Within PBEsol+D3(BJ), barium magnesium fluoride (Ba2MgF6) (space group #139) is found to have a ΔE_f of -3.80 eV atom⁻¹.
Within r2SCAN, intermetallic Er5Tl3 (space group #193) is found to have a ΔE_f of -0.43 eV atom⁻¹.
intermetallic Pr3Rh2Sn7 (space group #65) was studied in r2SCAN, where its ΔE_f equals -0.72 eV atom⁻¹.
Within r2SCAN+rVV10, Co8Ni (space group I4/mmm) is found to have a ΔE_f of 0.01 eV atom⁻¹.
Within r2SCAN+rVV10, sodium silver tin chloride (NaAgSn2Cl6) (space group #146) is found to have a ΔE_f of -1.26 eV atom⁻¹.
potassium platinum germanide (KPt5Ge2) (space group #71) was studied in r2SCAN, where its ΔE_f equals -0.42 eV atom⁻¹.
CaAl2S4 (space group R-3m) was studied in r2SCAN+rVV10, where its ΔE_f equals -1.52 eV atom⁻¹.
Within r2SCAN+rVV10, PaOSBr (space group R3m) is found to have a ΔE_f of -2.49 eV atom⁻¹.
Within r2SCAN+rVV10, intermetallic LaIr3Rh2 (space group #191) is found to have a ΔE_f of -0.37 eV atom⁻¹.
intermetallic MgZr2Ni2 (space group #127) was studied in r2SCAN, where its ΔE_f equals -0.37 eV atom⁻¹.
Within r2SCAN, sodium hafnium arsenide (Na5HfAs3) (space group #14) is found to have a ΔE_f of -0.75 eV atom⁻¹.
Ca3Co3(AsO4)4 (space group P21/c) was studied in r2SCAN+U, where its ΔE_f equals -2.00 eV atom⁻¹.